DFT results

* molybdenum trisulfide [Pm$\bar{3}$m]: PBEsol unit cell volume (Z = 1) 99.37 Å³, volume per atom 24.84 Å³
* PdK$_{2}$Cl$_{3}$Br [Amm2]: vdW-DF3-opt2 unit cell volume 402.9 Å³, number of formula units Z 2
* Zn2Fe3NiO8 [R-3m]: PBE+U volume of the conventional unit cell (hexagonal axes, Z = 3) 459.9 Å³
* intermetallic LaAuSn [P6$_{3}$mc]: r2SCAN unit cell volume (6 atoms) 158.3 Å³
* Li$_{7}$Sb (lithium antimonide) [P$\bar{6}$m2]: OFR2 volume of the unit cell (8 atoms) 147.4 Å³
* intermetallic FeNi$_{3}$Pt$_{4}$ [I4/mmm]: SevenNet-l3i5 (machine-learned potential) unit cell volume 217.6 Å³, number of atoms in the cell 16
* TiCs$_{2}$O$_{2}$S [Cmcm]: r2SCANh unit cell volume (24 atoms) 554.6 Å³
* PtPd$_{2}$Se$_{6}$ (platinum palladium selenide) [C2/m]: r2SCAN+rVV10 conventional cell volume (18 atoms) 362.0 Å³
* LaLuSc$_{2}$O$_{6}$ (lanthanum lutetium scandium oxide) [R3]: PBEsol cell volume (hexagonal axes, Z = 3) 423.5 Å³, volume per atom 14.12 Å³
* ZnAl2SnN4 [Pm]: PET-MAD-S 1.6 (machine-learned potential) cell volume 95.24 Å³, number of formula units Z 1
* Ba$_{4}$Ag$_{3}$Ge$_{20}$ (barium silver germanide) [Pm$\bar{3}$n]: B3LYP unit cell volume 1372 Å³, number of formula units Z 2
* vanadium ditelluride [P6$_{3}$mc]: r2SCAN+D3(BJ) cell volume 156.5 Å³, number of formula units Z 2, volume per atom 26.08 Å³
* Ba$_{3}$GaSb$_{3}$ (barium gallium antimonide) [Cmce]: r2SCAN+rVV10 volume of the conventional unit cell (56 atoms) 2143 Å³, volume per atom 38.26 Å³
* intermetallic CoNiAl$_{2}$ [P4/mmm]: PBEsol cell volume (4 atoms) 45.99 Å³
* IrTeBr [P2$_{1}$/m]: r2SCAN+D4 unit cell volume 152.8 Å³, number of formula units Z 2
* PbTaPCl [P3m1]: PBE+D3(BJ) unit cell volume 90.18 Å³, number of formula units Z 1